* SrSc<sub>2</sub>ThO<sub>6</sub> (No. 26): PET-MAD corrected by r2SCAN, by thermodynamic integration temperature of fusion (T<sub>fus</sub>) 1982 K, enthalpy of fusion from a DFT-corrected potential 202 kJ/mol, ΔV/V on melting (DFT-corrected MLIP) 14.0 %
* Zr2Ta3Si4 (P21/c): PET-MAD corrected by r2SCAN, by thermodynamic integration temperature of fusion (T<sub>fus</sub>) 2621 K, enthalpy of fusion from a DFT-corrected potential 501.3 kJ/mol, ΔV/V on melting (DFT-corrected MLIP) 9.0 %
* hexagonal Laves phase ZrAl<sub>2</sub>: PET-MAD corrected by r2SCAN, by thermodynamic integration temperature of fusion (T<sub>fus</sub>) 2076 K, enthalpy of fusion from a DFT-corrected potential 107.4 kJ/mol, ΔV/V on melting (DFT-corrected MLIP) 9.8 %; vs experiment: melting point 1922 K